When MgNi2AuN [P4/mmm] is calculated with DFT-PBEsol, the ab-plane ρ × λ is 11.83 10⁻¹⁶ Ω m², the ρ × λ parallel to the c axis is 10.97 10⁻¹⁶ Ω m², the Poisson's ratio (Voigt–Reuss–Hill average) is 0.346, the polycrystalline longitudinal elastic wave velocity v_l is 5.019 km s⁻¹, the v_t (polycrystal) is 2.435 km s⁻¹ and the Debye temperature from elastic constants is 357.1 K.
We ran DFT-PBEsol on tetragonal Y₂AuIn [P4/mmm] and found that its ab-plane ρ × λ is 18.23 10⁻¹⁶ Ω m², its ρ × λ parallel to the c axis is 12.71 10⁻¹⁶ Ω m², its Poisson's ratio (Voigt–Reuss–Hill average) is 0.313, its polycrystalline longitudinal elastic wave velocity v_l is 3.770 km s⁻¹, its v_t (polycrystal) is 1.968 km s⁻¹ and its Debye temperature from elastic constants is 227.2 K.
We ran DFT-PBEsol on SrAgSi [P63/mmc] and found that its ab-plane ρ × λ is 10.09 10⁻¹⁶ Ω m², its ρ × λ parallel to the c axis is 54.07 10⁻¹⁶ Ω m², its Poisson's ratio (Voigt–Reuss–Hill average) is 0.303, its polycrystalline longitudinal elastic wave velocity v_l is 4.265 km s⁻¹, its v_t (polycrystal) is 2.269 km s⁻¹ and its Debye temperature from elastic constants is 260.0 K.
We ran BEEF-vdW on tetragonal ZrPd₃ [I4/mmm] and found that its ab-plane ρ × λ is 15.26 10⁻¹⁶ Ω m² and its ρ × λ parallel to the c axis is 16.98 10⁻¹⁶ Ω m².
When tetragonal Ta₂AuMg [P4/mmm] (on the lattice of Ta2AuAl) is calculated with DFT (r2SCAN), the ab-plane ρ × λ is 7.751 10⁻¹⁶ Ω m² and the ρ × λ parallel to the c axis is 21.38 10⁻¹⁶ Ω m².
We ran DFT-PBEsol on tetragonal MgRhNi₂C [P4/mmm] (on the lattice of MgCoNi2C) and found that its ab-plane ρ × λ is 18.33 10⁻¹⁶ Ω m² and its ρ × λ parallel to the c axis is 9.872 10⁻¹⁶ Ω m².
We ran DFT-PBEsol on tetragonal HfTaCd [P4/nmm] and found that its ab-plane ρ × λ is 11.10 10⁻¹⁶ Ω m², its ρ × λ parallel to the c axis is 30.98 10⁻¹⁶ Ω m², its Poisson's ratio (Voigt–Reuss–Hill average) is 0.332, its polycrystalline longitudinal elastic wave velocity v_l is 3.584 km s⁻¹, its v_t (polycrystal) is 1.798 km s⁻¹ and its Debye temperature from elastic constants is 222.2 K.
We ran DFT (r2SCAN) on tetragonal TiRuNi₂ [P4/mmm] and found that its ab-plane ρ × λ is 9.658 10⁻¹⁶ Ω m² and its ρ × λ parallel to the c axis is 6.616 10⁻¹⁶ Ω m².
When tetragonal Ca₂AgZn [P4/mmm] is calculated with DFT-PBEsol, the ab-plane ρ × λ is 10.11 10⁻¹⁶ Ω m², the ρ × λ parallel to the c axis is 9.704 10⁻¹⁶ Ω m², the Poisson's ratio (Voigt–Reuss–Hill average) is 0.285, the polycrystalline longitudinal elastic wave velocity v_l is 3.887 km s⁻¹, the v_t (polycrystal) is 2.132 km s⁻¹ and the Debye temperature from elastic constants is 245.8 K.
We ran DFT (r2SCAN) on trigonal PtPd₂ [P3̄m1] and found that its ab-plane ρ × λ is 4.648 10⁻¹⁶ Ω m² and its ρ × λ parallel to the c axis is 5.407 10⁻¹⁶ Ω m².
We ran DFT (r2SCAN) on YNi2Ge [R-3m] and found that its ab-plane ρ × λ is 7.793 10⁻¹⁶ Ω m² and its ρ × λ parallel to the c axis is 18.42 10⁻¹⁶ Ω m².
We ran DFT-PBEsol on tetragonal MgZrSb [P4/nmm] and found that its ab-plane ρ × λ is 22.23 10⁻¹⁶ Ω m², its ρ × λ parallel to the c axis is 647.0 10⁻¹⁶ Ω m², its Poisson's ratio (Voigt–Reuss–Hill average) is 0.274, its polycrystalline longitudinal elastic wave velocity v_l is 4.719 km s⁻¹, its v_t (polycrystal) is 2.634 km s⁻¹ and its Debye temperature from elastic constants is 308.4 K.